Simulation summary

At the a dielectric-dependent hybrid+SOC level, KTaO3/LaAl0.75In0.25O3 on SrTiO3(001) (remark: this method failed a lab check: barrier for electrons) shows an electron barrier from the first layer into the second of 2.646 eV.
At the HSE06+SOC level, the In$_x$Ga$_{1-x}$As (x = 0.6875)/InAs$_{1-x}$P$_x$ (x = 0.75) heterojunction on a (001) In$_{0.75}$Al$_{0.25}$As substrate shows an electron barrier from the first layer into the second of 0.315 eV, a hole barrier from the first layer into the second of 0.291 eV, a calculated first layer's gap of 0.405 eV and a calculated second layer's gap of 1.01 eV.
According to HSE06+SOC, AlSb/GaSb on In0.1875Ga0.8125Sb(001) has an electron barrier from the first layer into the second of -0.576 eV, a hole barrier from the first layer into the second of -0.511 eV, a calculated first layer's gap of 1.504 eV and a calculated second layer's gap of 0.417 eV. In the lab, the interface of GaSb with AlSb shows a conduction band offset of 0.487 eV (AlSb's edge is the higher, 300 K) and a valence band offset of 0.4 eV (in size).
According to HSE06+SOC, Hg0.0625Zn0.6875Cd0.25Se/ZnSe on GaAs(001) has an electron barrier from the first layer into the second of 0.443 eV, a hole barrier from the first layer into the second of 0.115 eV, a calculated first layer's gap of 1.761 eV and a calculated second layer's gap of 2.318 eV.
According to a dielectric-dependent hybrid+SOC, the β-Ga$_2$O$_3$/β-(Al$_x$In$_{1-x}$)$_2$O$_3$ (x = 0.75) heterojunction on a (001) β-Al$_{0.5}$Ga$_{1.5}$O$_3$ substrate has an electron barrier from the first layer into the second of 0.784 eV, a calculated first layer's gap of 5.15 eV and a calculated second layer's gap of 6.14 eV.
At the HSE06+SOC level, the InAs$_{1-x}$P$_x$ (x = 0.9375)/InAs$_{1-x}$P$_x$ (x = 0.375) heterojunction on a (001) InP substrate shows an electron barrier from the first layer into the second of -0.265 eV, a hole barrier from the first layer into the second of -0.347 eV, a calculated first layer's gap of 1.309 eV and a calculated second layer's gap of 0.697 eV.
At the HSE06+SOC level, the GaAs$_{1-x}$P$_x$ (x = 0.875)/In$_x$Ga$_{1-x}$P (x = 0.125) heterojunction on a (001) In$_{0.125}$Ga$_{0.875}$P substrate shows an electron barrier from the first layer into the second of 0.0422 eV, a hole barrier from the first layer into the second of 0.0766 eV, a calculated first layer's gap of 2.08 eV and a calculated second layer's gap of 2.20 eV.
At the a dielectric-dependent hybrid+SOC level, β-Al0.5In0.25Ga1.25O3/β-Al0.75Ga1.25O3 on β-Al0.5In0.25Ga1.25O3(001) shows an electron barrier from the first layer into the second of 0.418 eV, a calculated first layer's gap of 5.105 eV and a calculated second layer's gap of 5.611 eV.
At the HSE06+SOC level, the Al$_{0.5625}$Ga$_{0.4375}$As$_{0.6875}$P$_{0.3125}$/AlAs$_{1-x}$P$_x$ (x = 0.25) heterojunction on a (001) GaAs$_{0.375}$P$_{0.625}$ substrate shows an electron barrier from the first layer into the second of -0.252 eV, a hole barrier from the first layer into the second of 0.221 eV, a calculated first layer's gap of 1.865 eV and a calculated second layer's gap of 1.834 eV.
According to HSE06+SOC, the Hg$_{0.25}$Zn$_{0.75}$S$_{0.5625}$Se$_{0.4375}$/ZnSe heterojunction on a (001) ZnSe substrate has an electron barrier from the first layer into the second of 0.554 eV, a hole barrier from the first layer into the second of -0.100 eV, a calculated first layer's gap of 1.869 eV and a calculated second layer's gap of 2.323 eV.
At the HSE06+SOC level, the Zn$_{0.375}$Cd$_{0.625}$S$_{0.5625}$Se$_{0.4375}$/AlAs heterojunction on a (110) GaAs substrate (remark: this method failed a lab check: barrier for electrons) shows an electron barrier from the first layer into the second of 0.669 eV.
At the HSE06+SOC level, Cd0.125Mg0.875S0.5Se0.5/Zn0.5625Cd0.4375S0.5625Te0.4375 on Zn0.3125Mg0.6875Se(001) shows an electron barrier from the first layer into the second of -0.510 eV, a hole barrier from the first layer into the second of -1.295 eV, a calculated first layer's gap of 3.452 eV and a calculated second layer's gap of 1.647 eV.
At the HSE06+SOC level, the GaAs$_{1-x}$P$_x$ (x = 0.4375)/In$_x$Ga$_{1-x}$P (x = 0.5) heterojunction on a (001) GaAs substrate shows an electron barrier from the first layer into the second of -0.0683 eV, a hole barrier from the first layer into the second of 0.337 eV, a calculated first layer's gap of 1.67 eV and a calculated second layer's gap of 1.94 eV.
At the HSE06+SOC level, the InAs$_{1-x}$Sb$_x$ (x = 0.0625)/GaSb heterojunction on a (001) GaSb substrate shows an electron barrier from the first layer into the second of 0.876 eV, a hole barrier from the first layer into the second of -0.495 eV, a calculated first layer's gap of 0.208 eV and a calculated second layer's gap of 0.589 eV.
At the HSE06+SOC level, the GaSb/Cd$_x$Mg$_{1-x}$Se (x = 0.9375) heterojunction on a (110) GaSb substrate (remark: this method failed a lab check: barrier for electrons) shows an electron barrier from the first layer into the second of -0.647 eV.
At the HSE06+SOC level, the In$_x$Al$_{1-x}$As (x = 0.6875)/InP heterojunction on a (110) InP substrate shows an electron barrier from the first layer into the second of -0.008 eV, a hole barrier from the first layer into the second of 0.368 eV, a calculated first layer's gap of 1.024 eV and a calculated second layer's gap of 1.384 eV.
According to a dielectric-dependent hybrid+SOC, PbHf0.75Sn0.25O3/KTa0.75Nb0.25O3 on NdScO3(001) (remark: this method failed a lab check: barrier for electrons) has an electron barrier from the first layer into the second of -0.406 eV.
At the HSE06+SOC level, MgSe/Cd0.75Mg0.25S on InP(001) shows an electron barrier from the first layer into the second of -0.937 eV, a hole barrier from the first layer into the second of -0.050 eV, a calculated first layer's gap of 3.524 eV and a calculated second layer's gap of 2.536 eV.
At the HSE06+SOC level, the MgS$_{1-x}$Se$_x$ (x = 0.125)/MgS heterojunction on a (001) ZnSe substrate shows an electron barrier from the first layer into the second of 0.047 eV, a hole barrier from the first layer into the second of 0.257 eV, a calculated first layer's gap of 4.234 eV and a calculated second layer's gap of 4.539 eV.
According to HSE06+SOC, the Al$_x$Ga$_{1-x}$N (x = 0.1875)/In$_{0.0625}$Al$_{0.875}$Ga$_{0.0625}$N heterojunction on a (0001) Al$_{0.1875}$Ga$_{0.8125}$N substrate has an electron barrier from the first layer into the second of 0.673 eV, a calculated first layer's gap of 3.60 eV and a calculated second layer's gap of 4.69 eV.
According to HSE06+SOC, the In$_x$Ga$_{1-x}$As (x = 0.6875)/In$_{0.375}$Al$_{0.3125}$Ga$_{0.3125}$As$_{0.875}$Sb$_{0.125}$ heterojunction on a (001) InP substrate has an electron barrier from the first layer into the second of 0.484 eV, a hole barrier from the first layer into the second of 0.059 eV, a calculated first layer's gap of 0.477 eV and a calculated second layer's gap of 1.020 eV.
At the HSE06+SOC level, the In$_x$Ga$_{1-x}$P (x = 0.8125)/In$_x$Ga$_{1-x}$As (x = 0.75) heterojunction on a (001) InP substrate shows an electron barrier from the first layer into the second of -0.484 eV, a hole barrier from the first layer into the second of -0.436 eV, a calculated first layer's gap of 1.368 eV and a calculated second layer's gap of 0.448 eV.
At the a dielectric-dependent hybrid+SOC level, the SrSnO$_3$/SrHf$_x$Sn$_{1-x}$O$_3$ (x = 0.25) heterojunction on a (001) LaScO$_3$ substrate (remark: this method failed a lab check: barrier for electrons) shows an electron barrier from the first layer into the second of 1.05 eV.
According to HSE06+SOC, the GaP/In$_{0.0625}$Al$_{0.1875}$Ga$_{0.75}$P heterojunction on a (110) GaP substrate has an electron barrier from the first layer into the second of -0.126 eV, a hole barrier from the first layer into the second of 0.0597 eV, a calculated first layer's gap of 2.22 eV and a calculated second layer's gap of 2.15 eV.